Computed values

We ran r2SCAN on praseodymium oxytelluride (I4/mmm) (at 600 K) and found that its κ-weighted median phonon group velocity for transport along the most conductive direction is 1.9 km s⁻¹ and its median lifetime of phonons carrying heat along the best-conducting direction is 3.1 ps.

We ran r2SCAN on MgHgS2 (P-4m2) (at 300 K) and found that its median speed of heat-carrying phonons along the lowest-κ direction is 1.5 km s⁻¹ and its τ_median of heat carriers along the axis of smallest κ is 20 ps.

When InCrF4 (C2/c) (at 300 K) is calculated with r²SCAN+U, the median speed of heat-carrying phonons along the lowest-κ direction is 1.7 km s⁻¹ and the τ_median of heat carriers along the axis of smallest κ is 2.4 ps.

We ran r²SCAN+rVV10 on tin disulfide (R-3m) (at 600 K) and found that its median speed of heat-carrying phonons along the lowest-κ direction is 1.4 km s⁻¹ and its τ_median of heat carriers along the axis of smallest κ is 24 ps.

When AgIn5Se4S4 (P-42m) (at 300 K) is calculated with r²SCAN+rVV10, the median speed of heat-carrying phonons along the lowest-κ direction is 1.4 km s⁻¹ and the τ_median of heat carriers along the axis of smallest κ is 44 ps.

When β-platinum dioxide (at 300 K) is calculated with r2SCAN, the median speed of heat-carrying phonons along the lowest-κ direction is 2.6 km s⁻¹ and the τ_median of heat carriers along the axis of smallest κ is 49 ps.

When CsSnSe3 (P-1) (at 300 K) is calculated with r²SCAN+rVV10, the median speed of heat-carrying phonons along the lowest-κ direction is 0.76 km s⁻¹ and the τ_median of heat carriers along the axis of smallest κ is 11 ps.

We ran r²SCAN+U on SrMn(PO4)2 (P-3) (at 300 K) and found that its median speed of heat-carrying phonons along the lowest-κ direction is 2.0 km s⁻¹ and its τ_median of heat carriers along the axis of smallest κ is 1.9 ps.

When SrV2O5 (Pmmn) (at 600 K) is calculated with r²SCAN+U, the κ-weighted median phonon group velocity for transport along the most conductive direction is 2.5 km s⁻¹ and the median lifetime of phonons carrying heat along the best-conducting direction is 3.5 ps.

We ran r²SCAN+rVV10 on sulfur trioxide (P21/c) (at 300 K) and found that its v_median of heat-carrying phonons is 2.4 km s⁻¹.

When BaNi2S4 (P21/m) (at 600 K) is calculated with r2SCAN, the median speed of heat-carrying phonons along the lowest-κ direction is 1.8 km s⁻¹ and the τ_median of heat carriers along the axis of smallest κ is 12 ps.

When CaGeSeO6 (P312) (at 300 K) is calculated with r2SCAN, the median speed of heat-carrying phonons along the lowest-κ direction is 2.2 km s⁻¹ and the τ_median of heat carriers along the axis of smallest κ is 14 ps.

We ran r²SCAN+U on MnAuO3 (P21/m) (at 600 K) and found that its median speed of heat-carrying phonons along the lowest-κ direction is 1.8 km s⁻¹ and its τ_median of heat carriers along the axis of smallest κ is 20 ps.

We ran r²SCAN+rVV10 on Cs2Ni3S4 (P63/mmc) (at 600 K) and found that its κ-weighted median phonon group velocity for transport along the most conductive direction is 1.8 km s⁻¹ and its median lifetime of phonons carrying heat along the best-conducting direction is 4.9 ps.

We ran r2SCAN on SrWN3 (P1) (at 300 K) and found that its median speed of heat-carrying phonons along the lowest-κ direction is 1.9 km s⁻¹ and its τ_median of heat carriers along the axis of smallest κ is 14 ps.

When SnGeSe2 (Pmn21) (at 300 K) is calculated with r²SCAN+rVV10, the median speed of heat-carrying phonons along the lowest-κ direction is 1.3 km s⁻¹ and the τ_median of heat carriers along the axis of smallest κ is 28 ps.

When AlGeSe (R-3m) (at 600 K) is calculated with r²SCAN+rVV10, the median speed of heat-carrying phonons along the lowest-κ direction is 1.4 km s⁻¹ and the τ_median of heat carriers along the axis of smallest κ is 60 ps.

We ran r²SCAN+rVV10 on CsMnAs (P4/nmm) (at 300 K) and found that its median speed of heat-carrying phonons along the lowest-κ direction is 0.86 km s⁻¹ and its τ_median of heat carriers along the axis of smallest κ is 15 ps.

When BaCoNb2O8 (P-1) (at 300 K) is calculated with r²SCAN+U, the median speed of heat-carrying phonons along the lowest-κ direction is 1.3 km s⁻¹ and the τ_median of heat carriers along the axis of smallest κ is 3.3 ps.

We ran r²SCAN+rVV10 on KCuS (Pnma) (at 300 K) and found that its median speed of heat-carrying phonons along the lowest-κ direction is 1.1 km s⁻¹ and its τ_median of heat carriers along the axis of smallest κ is 8.9 ps.

We ran r²SCAN+U on BaMn2O(PO4)2 (C2) (at 600 K) and found that its median speed of heat-carrying phonons along the lowest-κ direction is 1.4 km s⁻¹ and its τ_median of heat carriers along the axis of smallest κ is 2.8 ps.

We ran r²SCAN+rVV10 on CsCuS4 (P212121) (at 300 K) and found that its κ-weighted median phonon group velocity for transport along the most conductive direction is 1.3 km s⁻¹ and its median lifetime of phonons carrying heat along the best-conducting direction is 5.0 ps.

We ran r²SCAN+rVV10 on Ge2SiAs3 (C2/m) (at 300 K) and found that its median speed of heat-carrying phonons along the lowest-κ direction is 0.81 km s⁻¹ and its τ_median of heat carriers along the axis of smallest κ is 71 ps.

We ran r2SCAN on La2MnZnAs2O2 (P-4m2) (at 300 K) and found that its κ-weighted median phonon group velocity for transport along the most conductive direction is 1.8 km s⁻¹ and its median lifetime of phonons carrying heat along the best-conducting direction is 13 ps.